{"formula": "tetragonal GeSi3", "sg": "P-4m2, tetragonal", "xc": "LAK", "cell volume [Å³]": 84.89, "number of formula units Z": 1, "volume per atom [Å³]": 21.22}
{"formula": "cubic PdCu4Sb", "sg": "F-43m, cubic", "xc": "HSE06 hybrid DFT", "cell volume (Z = 4) [Å³]": 338.5, "volume per atom [Å³]": 14.10}
{"formula": "tetragonal Ca3AsClBr2", "sg": "P4/mmm, tetragonal", "xc": "DFT-LDA", "cell volume [Å³]": 187.5, "number of atoms in the cell": 7}
{"formula": "monoclinic CsRb3Tl2In2Te4", "sg": "Pm, monoclinic", "xc": "GGA-PBEsol", "cell volume [Å³]": 493.9, "number of formula units Z": 1}
{"formula": "hexagonal ScCuAl", "sg": "P-62m, hexagonal", "xc": "r2SCAN meta-GGA", "cell volume [Å³]": 148.8, "number of atoms in the cell": 9, "volume per atom [Å³]": 16.53}
{"formula": "orthorhombic W2MoGe6", "sg": "C222, orthorhombic", "xc": "PET-MAD-S 1.6 (machine-learned potential)", "cell volume [Å³]": 268.5, "number of formula units Z": 2}
{"formula": "trigonal PbBeZn2Te4", "sg": "P3m1, trigonal", "xc": "r2SCAN meta-GGA", "cell volume [Å³]": 245.0, "number of atoms in the cell": 8, "volume per atom [Å³]": 30.63}
{"formula": "orthorhombic RbYCdAs2", "sg": "Cmc21, orthorhombic", "xc": "PET-OMat-S (machine-learned potential)", "cell volume (Z = 4) [Å³]": 565.9}
{"formula": "UPAs", "sg": "P4/nmm", "xc": "mBEEF", "remark": "doubtful", "cell volume (Z = 2) [Å³]": 115.1}
{"formula": "monoclinic Sc2AlGaSiO8", "sg": "Cm, monoclinic", "xc": "PET-MAD-S 1.6 (machine-learned potential)", "cell volume (Z = 2) [Å³]": 270.1}
{"formula": "tetragonal HgMgSeTe", "sg": "P4/mmm, tetragonal", "xc": "GGA-PBEsol", "cell volume [Å³]": 97.77, "number of formula units Z": 1, "volume per atom [Å³]": 24.44}
{"formula": "RhAsS", "sg": "P213", "xc": "HSE06 hybrid DFT", "cell volume (Z = 4) [Å³]": 192.4}
{"formula": "hexagonal Pd2Se", "sg": "P63/mmc, hexagonal", "xc": "PET-MAD-S 1.6 (machine-learned potential)", "cell volume [Å³]": 104.5, "number of atoms in the cell": 6}
{"formula": "ZrTiS4", "sg": "P2/m", "xc": "r²SCAN+D3(BJ)", "cell volume [Å³]": 125.3, "number of formula units Z": 1}
{"formula": "AgGaAl6", "sg": "P4/mmm", "xc": "r2SCAN meta-GGA", "cell volume [Å³]": 134.5, "number of atoms in the cell": 8}
{"formula": "orthorhombic Fe2CoNiPt2", "sg": "Fdd2, orthorhombic", "xc": "r2SCAN meta-GGA", "cell volume [Å³]": 620.2, "number of atoms in the cell": 48}
{"formula": "Sc2Zr3N4", "sg": "P-3m1", "xc": "revTPSS", "cell volume [Å³]": 117.6, "number of atoms in the cell": 9}
{"formula": "orthorhombic BeZnS2", "sg": "Pmn21, orthorhombic", "xc": "r2SCAN meta-GGA", "cell volume (8 atoms) [Å³]": 134.6}
{"formula": "Sn2Cd2ZnTe5", "sg": "R3m", "xc": "GGA-PBEsol", "cell volume (hexagonal axes, 30 atoms) [Å³]": 1091}
{"formula": "tetragonal CuCoAlO4", "sg": "P4122, tetragonal", "xc": "r²SCAN+U", "cell volume (Z = 4) [Å³]": 261.2, "volume per atom [Å³]": 9.330}
{"formula": "rhombohedral In2NP", "sg": "R3m, rhombohedral", "xc": "PET-OMAD-S (machine-learned potential)", "cell volume (hexagonal axes) [Å³]": 242.0, "number of formula units Z": 3}
{"formula": "monoclinic HfPdS4", "sg": "P2/m, monoclinic", "xc": "r²SCAN+rVV10", "cell volume (Z = 1) [Å³]": 122.8, "volume per atom [Å³]": 20.47}
{"formula": "orthorhombic TaNbRu3", "sg": "Cmcm, orthorhombic", "xc": "MACE-MPA-0 (machine-learned potential)", "cell volume (20 atoms) [Å³]": 317.6}
{"formula": "tetragonal CaZrBi", "sg": "I4/mmm, tetragonal", "xc": "r²SCAN+rVV10", "cell volume (12 atoms) [Å³]": 332.4}
{"formula": "monoclinic Cu2NiO4", "sg": "C2/c, monoclinic", "xc": "r²SCAN+U", "cell volume (Z = 4) [Å³]": 271.6}
{"formula": "rhombohedral Cu2TiCl6", "sg": "R3, rhombohedral", "xc": "HSE06+D3(BJ)", "cell volume (hexagonal axes, 27 atoms) [Å³]": 571.5, "volume per atom [Å³]": 21.17}
{"formula": "tetragonal LaCu2HgSi", "sg": "I4mm, tetragonal", "xc": "PET-OMat-S (machine-learned potential)", "cell volume (Z = 2) [Å³]": 194.6}
{"formula": "tetragonal Pt2CdZn", "sg": "P4/mmm, tetragonal", "xc": "DFT-LDA", "cell volume [Å³]": 59.62, "number of formula units Z": 1, "volume per atom [Å³]": 14.90}
{"formula": "tetragonal ordered Hf0.5Ti0.5Al", "sg": "P4/mmm, tetragonal", "xc": "r2SCAN meta-GGA", "cell volume [Å³]": 69.43, "number of atoms in the cell": 4}
{"formula": "TiVO3", "sg": "R3c", "xc": "r2SCAN meta-GGA", "cell volume (hexagonal axes, 30 atoms) [Å³]": 308.2}
{"formula": "trigonal ordered WReS3.5Se0.5", "sg": "P3m1, trigonal", "xc": "PBE+D3(BJ)", "cell volume [Å³]": 208.6, "number of atoms in the cell": 12}
{"formula": "orthorhombic ScIn2N3", "sg": "Immm, orthorhombic", "xc": "PET-OMat-S (machine-learned potential)", "cell volume (Z = 2) [Å³]": 150.8}